titanium(III) oxide (Ti2O3) (space group Pbcn, No. 60) (start: r²SCAN) was studied in spin-polarised G₀W₀@r2SCAN (with PBEsol+U's spin-orbit coupling added), where its energy separation between spin-up and spin-down conduction band minima from single-shot GW on r2SCAN with SOC equals 0.00 eV and its energy of the lowest unoccupied d level above the conduction band minimum (G0W0 on r2SCAN, with SOC) equals 0.00 eV.